## Mo2TaB2 (P4/mbm)
G0W0 from r2SCAN results
τe at 2 eV (G₀W₀): 8.2 fs
electron inelastic mean free path λ at 2 eV in the G0W0 approximation: 2.5 nm
electron inelastic mean free path λ at 5 eV in the G0W0 approximation: 0.9 nm
G0W0 quasiparticle lifetime of holes 2 eV below the Fermi level: 12.6 fs
hole IMFP at 2 eV (G0W0): 5.3 nm

## Ru2Y (Fd-3m), start: r²SCAN
G0W0 from r2SCAN results
τe at 2 eV (G₀W₀): 6.7 fs
electron inelastic mean free path λ at 2 eV in the G0W0 approximation: 1.9 nm
G0W0 quasiparticle lifetime of holes 2 eV below the Fermi level: 3.3 fs
hole IMFP at 2 eV (G0W0): 1.1 nm
electron inelastic mean free path λ at 5 eV in the G0W0 approximation: 0.9 nm

## Al3Ga3Zn (R3), start: r²SCAN
G0W0 from r2SCAN results
τe at 2 eV (G₀W₀): 13.7 fs
electron inelastic mean free path λ at 2 eV in the G0W0 approximation: 21.0 nm
G0W0 quasiparticle lifetime of holes 2 eV below the Fermi level: 11.8 fs
hole IMFP at 2 eV (G0W0): 16.3 nm
electron inelastic mean free path λ at 5 eV in the G0W0 approximation: 4.1 nm

## Y2AsS (R-3m)
G0W0 from r2SCAN results
τe at 2 eV (G₀W₀): 6.1 fs
electron inelastic mean free path λ at 2 eV in the G0W0 approximation: 4.0 nm
electron inelastic mean free path λ at 5 eV in the G0W0 approximation: 1.0 nm
G0W0 quasiparticle lifetime of holes 2 eV below the Fermi level: 26.2 fs
hole IMFP at 2 eV (G0W0): 9.0 nm